First-principles data

Compound  Symmetry  System  Method  Remark  Result  experiment
Hf4CF3  Pm-3m  -  r2SCAN  -  enthalpy of formation -1.08 eV per atom  -
CuSiO3  #51  silicon-site titanium, dopant: Ti, 12.5%  rVV10  not the ground state  total spin magnetic moment of the cell 8 μB; maximum site-projected spin moment 0.663 μB  -
BiIn2Se4  #74  -  r2SCAN+rVV10  -  mean phonon frequency ⟨ω⟩ for Bi atoms 70 cm⁻¹; mean phonon frequency ⟨ω⟩ for In atoms 97 cm⁻¹; mean phonon frequency ⟨ω⟩ for Se atoms 116 cm⁻¹  -
Ho2CF2  P-3m1  -  r2SCAN  -  energy separation between the two highest valence bands 0.00 eV  -
Ti6Ge2Si  #189  -  r2SCAN  -  small-sphere absorption in water over the 400–700 nm range 14 μm²/μm³; small-sphere absorption in water over the 700–1350 nm range 4.2 μm²/μm³  -
Bi2Sb2Te3  R-3m  (11-20) surface, 10.9 Å film  HSE06  doubtful: it includes the strain energy of another functional's geometry  surface energy γ 0.39 J/m2  -
Pt3Se4TeS  #8  -  r2SCAN+rVV10  without LO-TO splitting  highest-frequency Γ mode without LO–TO splitting 288 cm⁻¹  -
C12H10N2S2Sn  #2  -  r2SCAN+rVV10  -  modulus of elasticity in shear 5.6 GPa; E 14.5 GPa; Poisson ratio (ν) 0.29; density 1.98 g/cm^3; bulk modulus of elasticity 11.3 GPa; universal elastic anisotropy index 1.8  -
Ni3GeS4(100)  #5  top layer S, then S and 2 Ni, from the bulk band edges  r2SCAN  -  surface ionisation energy 5.59 eV  -
Mg2ZnO3  #9  -  r2SCAN  -  mean phonon frequency ⟨ω⟩ for Mg atoms 363 cm⁻¹; mean phonon frequency ⟨ω⟩ for Zn atoms 185 cm⁻¹; mean phonon frequency ⟨ω⟩ for O atoms 452 cm⁻¹  -
BaBe2(BO3)2  #70  negative charge carriers (e⁻)  r2SCAN with spin–orbit coupling  -  peak relaxation-time-normalized power factor at 300 K with S at least 100 μV K⁻¹ in absolute value 7.1 ×10¹⁰ W/(m K² s)  -
Ge2N2O  #9  -  PBEsol  -  total (electronic + ionic) dielectric constant 8.4  -
NaYRuH6  F-43m  -  r2SCAN  -  minimum Ru–H interatomic distance 1.70 Å; minimum Na–H interatomic distance 2.47 Å; minimum Y–H interatomic distance 2.47 Å  -
BaSr2As2  #164  -  r2SCAN+rVV10  -  magnitude of CQ(Sr) 26.9 MHz; highest nuclear quadrupole resonance frequency of strontium 4.49 MHz; zz component of the As electric-field-gradient tensor in its principal axis system 1.93 ×10²¹ V/m²; (Vxx − Vyy)/Vzz at the As site 0.00; magnitude of CQ(As) 14.5 MHz; highest nuclear quadrupole resonance frequency of arsenic 7.26 MHz  -
NaBa3Cu5Ag  #11  -  r2SCAN  -  density 5.35 g/cm^3; atomization energy per atom 2.93 eV per atom; total DOS at the Fermi energy 0.403 per eV per atom  -
Ce4FeBi2  #139  -  r2SCAN+rVV10  -  L* value 73; colour parameter a* -2; CIELAB b* (+ yellow, − blue) -2; chroma in the CIE L*a*b* colour space 3  -
LaScRuGe2  #119  -  r2SCAN  -  interband ε2 at 3 eV 17; interband ε2 at 5 eV 8.9  -
Sc3AuGa2  P4/mmm  -  r2SCAN  -  density of states at the Fermi energy 0.57 per eV per atom  -
CuBe2GaTe4  #121  -  r2SCAN with spin–orbit coupling  -  depth of the split-off band below the valence-band maximum 0.63 eV; valence-band spin-splitting energy 0.00 meV; conduction band spin-splitting energy 0.00 meV; spin-splitting coefficient αCB 0.07 eV Å  -
K2V2O5  #12  -  r2SCAN+U  -  electron band mass 3.00 m_e  -
Mg2GaVO6  #146  -  r2SCAN  -  refractive index for light polarized perpendicular to the c axis 2.203; n (E ∥ c) 2.130  -
AsPoBr  #156  -  r2SCAN+rVV10  -  energy separation between the two highest valence bands 1.15 eV  -
Sr3YSn6  #167  119Sn Mössbauer spectrum  r2SCAN  -  Sn isomer shift δ (vs. CaSnO3 or SnO2) 2.08 mm/s; quadrupole splitting (QS) at the Sn site -0.88 mm/s; zz component of the Sn electric-field-gradient tensor in its principal axis system 10.2 ×10²¹ V/m²; (Vxx − Vyy)/Vzz at the Sn site 0.50  -
K2MoOCl5  #62  -  r2SCAN+U+rVV10 and HSE06  -  frequency of the strongest IR mode 324 cm⁻¹; IR intensity of the most intense mode 239 km/mol; IR intensity summed over all modes 1470 km/mol; ωLO,max 1021 cm⁻¹  -
LaHf2Al4  I4/mmm  -  optB88-vdW  -  volume 21.3 A^3/atom  -
KHgBr  #129  -  HSE06  -  calculated energy gap 0.00 eV  -
Ba2GaO3Cl  #129  -  evGW0@r2SCAN  -  calculated Eg (direct) 4.102 eV  -
Nd5V2O12  P-1  -  r2SCAN+U  -  maximum atomic-sphere spin moment excluding 4f moments 0.39 μB  -
AuSn  Fm-3m  -  r2SCAN  metallic, and in good metals electrons carry most of the heat  K/μ 7.04; longitudinal sound velocity vL 2.94 km s⁻¹; vt 1.01 km s⁻¹; mean sound speed 1.15 km s⁻¹; Debye temperature (ΘD) 121 K; minimum lattice contribution to the thermal conductivity 0.34 W/m-K  -
spinel ZnFe2O4  -  -  BLYP  -  calculated smallest valence-to-conduction band separation at the same k-point 0.33 eV  smallest direct gap 2.3 eV (spinel, optical)
Mn3Cr3Nb2O16  #1  -  r2SCAN+U  -  electron occupation of the 3d subshell per manganese atom 4.8; manganese 3d band centre (filled states only, valence band top at zero) -4.59 eV; electron occupation of the 3d subshell per chromium atom 4.0; chromium 3d band centre (filled states only, valence band top at zero) -2.66 eV; electron occupation of the 4d subshell per niobium atom 2.5; niobium 4d band centre (filled states only, valence band top at zero) -4.80 eV  -
Y8GeSi3Se4  #166  -  r2SCAN  -  unscreened plasma energy of the conduction electrons 2.06 eV; smallest principal value of unscreened ħω_p 1.83 eV; first (lowest) plasmon energy 15.48 eV; total solar absorptance of an opaque surface 61 %; visible transmittance T_vis at a film thickness of 10 nm 43 %; hyperbolic bandwidth 0.00 eV  -